{"formula": "La3ScS6", "sg": "Pnnm", "case": "calculated at 300 K", "xc": "r²SCAN", "median heat-carrier speed in the least thermally conductive direction [km s⁻¹]": 1.9, "median phonon scattering time for heat-carrying modes in the direction of poorest heat conduction [ps]": 14}